Computed values

Q: What does DFT-r2SCAN give for Mn4O3 [P-42m, #111]?
A: The magnetic moment is 0.00 μB per formula unit.

Q: What does DFT-HSE06 give for CsCl-type TlF [Pm-3m]?
A: The magnetic moment is 0.00 μB per formula unit.

Task: estimate the DFT-r2SCAN result for Co2Ta3Si2P [Cmcm, #63].
Answer: total spin moment 0.00 μB per formula unit

Q: What does r2SCAN+rVV10 give for ZnBr3Cl [Pmma, #51]?
A: The total magnetic moment is 0.00 μB/formula unit.

Task: estimate the DFT-r2SCAN result for Be3ZnSe4 [I-42m, #121].
Answer: net moment per formula unit 0.00 μB

Q: What does DFT-r2SCAN give for K2SbAsS4 [Pc, #7]?
A: The magnetic moment per formula unit is 0.00 μB.

Q: What does DFT-PBEsol give for Ta2PtC2 [I4/mmm]?
A: The magnetic moment is 0.00 μB per formula unit.

Task: estimate the HSEsol result for Zn16Mg16OTe31 [Cmm2, #35].
Answer: net magnetic moment per formula unit 0.00 μB

Task: estimate the r2SCAN+U result for Fe9Mn3O16 [Cm, #8].
Answer: net moment 21.0 μB/formula unit

Task: estimate the DFT-PBEsol result for Heusler Fe2MnSi (remark: other calculations of this phase find no net moment).
Answer: magnetic moment 3.00 μB/formula unit

Task: estimate the PBE+U result for CrV2Na2O7 [P-421m, #113] (remark: another spin order may be lower).
Answer: total spin moment 4.00 μB per formula unit

Q: What does r2SCAN+U give for Nb3CrBa4O12 [Im-3m, #229]?
A: The net moment is 1.0 μB/formula unit.